Simulation summary

Sc4HfPd5 [P4/mmm]; r²SCAN; intraband plasma frequency 5.67 eV; √⟨v_F²⟩ 5.48 ×10⁵ m/s; figure of merit ρ$_{0λ}$ 8.98 ×10⁻¹⁶ Ω m²; lowest free-carrier plasma energy 5.03 eV; largest intraband plasma frequency 5.96 eV; ρλ along the most favorable axis 8.17 ×10⁻¹⁶ Ω m²
Ba$_2$Pt$_6$GaSb [#12]; r²SCAN; intraband plasma frequency 3.29 eV; √⟨v_F²⟩ 5.64 ×10⁵ m/s; figure of merit ρ$_{0λ}$ 27.1 ×10⁻¹⁶ Ω m²; lowest free-carrier plasma energy 2.10 eV; largest intraband plasma frequency 3.89 eV; ρλ along the most favorable axis 20.1 ×10⁻¹⁶ Ω m²
Mg5NbRh6 [Cmmm]; r²SCAN; intraband plasma frequency 4.75 eV; √⟨v_F²⟩ 5.76 ×10⁵ m/s; figure of merit ρ$_{0λ}$ 13.2 ×10⁻¹⁶ Ω m²; lowest free-carrier plasma energy 4.51 eV; largest intraband plasma frequency 5.12 eV; ρλ along the most favorable axis 11.6 ×10⁻¹⁶ Ω m²
TiRhZn [#164]; r²SCAN; intraband plasma frequency 3.26 eV; √⟨v_F²⟩ 3.62 ×10⁵ m/s; figure of merit ρ$_{0λ}$ 18.1 ×10⁻¹⁶ Ω m²; lowest free-carrier plasma energy 2.87 eV; largest intraband plasma frequency 3.43 eV; ρλ along the most favorable axis 16.5 ×10⁻¹⁶ Ω m²
Ba2MgAu3Sb4 [P-4m2]; r2SCAN+rVV10; intraband plasma frequency 3.93 eV; √⟨v_F²⟩ 11.2 ×10⁵ m/s; figure of merit ρ$_{0λ}$ 36.9 ×10⁻¹⁶ Ω m²; lowest free-carrier plasma energy 0.70 eV; largest intraband plasma frequency 4.79 eV; ρλ along the most favorable axis 25.0 ×10⁻¹⁶ Ω m²
HfTiInC [P63mc]; r²SCAN; intraband plasma frequency 3.78 eV; √⟨v_F²⟩ 5.90 ×10⁵ m/s; figure of merit ρ$_{0λ}$ 20.6 ×10⁻¹⁶ Ω m²; lowest free-carrier plasma energy 1.74 eV; largest intraband plasma frequency 4.47 eV; ρλ along the most favorable axis 15.1 ×10⁻¹⁶ Ω m²
CaRu4Ge6 [I-42m]; r²SCAN; intraband plasma frequency 0.89 eV; √⟨v_F²⟩ 1.49 ×10⁵ m/s; figure of merit ρ$_{0λ}$ 102 ×10⁻¹⁶ Ω m²; lowest free-carrier plasma energy 0.80 eV; largest intraband plasma frequency 1.05 eV; ρλ along the most favorable axis 75.5 ×10⁻¹⁶ Ω m²
Pd2PtSb4 [C2/m]; r²SCAN; intraband plasma frequency 4.83 eV; √⟨v_F²⟩ 7.49 ×10⁵ m/s; figure of merit ρ$_{0λ}$ 16.8 ×10⁻¹⁶ Ω m²; lowest free-carrier plasma energy 3.57 eV; largest intraband plasma frequency 6.00 eV; ρλ along the most favorable axis 11.6 ×10⁻¹⁶ Ω m²
Rh3InPbS2 [R-3m]; r²SCAN; intraband plasma frequency 2.00 eV; √⟨v_F²⟩ 3.40 ×10⁵ m/s; figure of merit ρ$_{0λ}$ 47.7 ×10⁻¹⁶ Ω m²; lowest free-carrier plasma energy 1.49 eV; largest intraband plasma frequency 2.21 eV; ρλ along the most favorable axis 37.1 ×10⁻¹⁶ Ω m²
Ni$_4$Ge$_3$As$_9$ [#8]; r²SCAN; intraband plasma frequency 2.22 eV; √⟨v_F²⟩ 3.63 ×10⁵ m/s; figure of merit ρ$_{0λ}$ 38.0 ×10⁻¹⁶ Ω m²; lowest free-carrier plasma energy 1.52 eV; largest intraband plasma frequency 2.73 eV; ρλ along the most favorable axis 26.0 ×10⁻¹⁶ Ω m²
BaMg$_2$Pt$_2$ [#139]; r²SCAN; intraband plasma frequency 4.38 eV; √⟨v_F²⟩ 6.99 ×10⁵ m/s; figure of merit ρ$_{0λ}$ 18.9 ×10⁻¹⁶ Ω m²; lowest free-carrier plasma energy 3.77 eV; largest intraband plasma frequency 5.40 eV; ρλ along the most favorable axis 13.2 ×10⁻¹⁶ Ω m²
NpFe$_2$Ge$_2$ [#12]; r²SCAN; intraband plasma frequency 2.21 eV; √⟨v_F²⟩ 2.46 ×10⁵ m/s; figure of merit ρ$_{0λ}$ 27.2 ×10⁻¹⁶ Ω m²; lowest free-carrier plasma energy 1.90 eV; largest intraband plasma frequency 2.72 eV; ρλ along the most favorable axis 18.4 ×10⁻¹⁶ Ω m²
Pd$_5$PtSn$_2$ [#55]; r²SCAN; intraband plasma frequency 1.54 eV; √⟨v_F²⟩ 2.58 ×10⁵ m/s; figure of merit ρ$_{0λ}$ 65.6 ×10⁻¹⁶ Ω m²; lowest free-carrier plasma energy 1.43 eV; largest intraband plasma frequency 1.61 eV; ρλ along the most favorable axis 59.9 ×10⁻¹⁶ Ω m²
Hf$_2$ZrInB [#123]; r²SCAN; intraband plasma frequency 3.58 eV; √⟨v_F²⟩ 4.41 ×10⁵ m/s; figure of merit ρ$_{0λ}$ 17.2 ×10⁻¹⁶ Ω m²; lowest free-carrier plasma energy 3.57 eV; largest intraband plasma frequency 3.61 eV; ρλ along the most favorable axis 17.0 ×10⁻¹⁶ Ω m²
HfAu8 [I4/mmm]; r²SCAN; intraband plasma frequency 4.77 eV; √⟨v_F²⟩ 6.12 ×10⁵ m/s; figure of merit ρ$_{0λ}$ 14.2 ×10⁻¹⁶ Ω m²; lowest free-carrier plasma energy 4.61 eV; largest intraband plasma frequency 5.05 eV; ρλ along the most favorable axis 12.6 ×10⁻¹⁶ Ω m²
yttrium monoxide (YO) [#166]; r²SCAN; intraband plasma frequency 2.07 eV; √⟨v_F²⟩ 4.16 ×10⁵ m/s; figure of merit ρ$_{0λ}$ 51.5 ×10⁻¹⁶ Ω m²; lowest free-carrier plasma energy 0.73 eV; largest intraband plasma frequency 2.48 eV; ρλ along the most favorable axis 36.4 ×10⁻¹⁶ Ω m²
Nb$_3$FeB$_7$ [#63]; r²SCAN; intraband plasma frequency 3.46 eV; √⟨v_F²⟩ 4.15 ×10⁵ m/s; figure of merit ρ$_{0λ}$ 18.9 ×10⁻¹⁶ Ω m²; lowest free-carrier plasma energy 3.09 eV; largest intraband plasma frequency 3.95 eV; ρλ along the most favorable axis 15.6 ×10⁻¹⁶ Ω m²
CaPd$_3$Si$_2$ [#12]; r²SCAN; intraband plasma frequency 3.21 eV; √⟨v_F²⟩ 4.15 ×10⁵ m/s; figure of merit ρ$_{0λ}$ 21.1 ×10⁻¹⁶ Ω m²; lowest free-carrier plasma energy 2.09 eV; largest intraband plasma frequency 3.93 eV; ρλ along the most favorable axis 14.3 ×10⁻¹⁶ Ω m²
Mg$_3$Au$_4$Zn$_4$ [#71]; r²SCAN; intraband plasma frequency 6.24 eV; √⟨v_F²⟩ 9.12 ×10⁵ m/s; figure of merit ρ$_{0λ}$ 12.5 ×10⁻¹⁶ Ω m²; lowest free-carrier plasma energy 5.72 eV; largest intraband plasma frequency 6.78 eV; ρλ along the most favorable axis 11.9 ×10⁻¹⁶ Ω m²
Ti$_3$Ru$_4$Al [#166]; r²SCAN; intraband plasma frequency 4.01 eV; √⟨v_F²⟩ 4.18 ×10⁵ m/s; figure of merit ρ$_{0λ}$ 14.6 ×10⁻¹⁶ Ω m²; lowest free-carrier plasma energy 3.94 eV; largest intraband plasma frequency 4.16 eV; ρλ along the most favorable axis 13.1 ×10⁻¹⁶ Ω m²
YRhPtZn [#216]; r²SCAN; intraband plasma frequency 4.72 eV; √⟨v_F²⟩ 4.86 ×10⁵ m/s; figure of merit ρ$_{0λ}$ 13.1 ×10⁻¹⁶ Ω m²
VW$_4$Al [#12]; r²SCAN; intraband plasma frequency 3.84 eV; √⟨v_F²⟩ 4.56 ×10⁵ m/s; figure of merit ρ$_{0λ}$ 15.9 ×10⁻¹⁶ Ω m²; lowest free-carrier plasma energy 3.36 eV; largest intraband plasma frequency 4.25 eV; ρλ along the most favorable axis 13.2 ×10⁻¹⁶ Ω m²
LaNi$_2$Cu [#166]; r²SCAN; intraband plasma frequency 4.72 eV; √⟨v_F²⟩ 4.93 ×10⁵ m/s; figure of merit ρ$_{0λ}$ 11.2 ×10⁻¹⁶ Ω m²; lowest free-carrier plasma energy 3.01 eV; largest intraband plasma frequency 5.38 eV; ρλ along the most favorable axis 8.77 ×10⁻¹⁶ Ω m²
Y2RuRhGe2 [Pmc21]; r²SCAN; intraband plasma frequency 2.33 eV; √⟨v_F²⟩ 2.86 ×10⁵ m/s; figure of merit ρ$_{0λ}$ 28.0 ×10⁻¹⁶ Ω m²; lowest free-carrier plasma energy 1.79 eV; largest intraband plasma frequency 2.99 eV; ρλ along the most favorable axis 17.1 ×10⁻¹⁶ Ω m²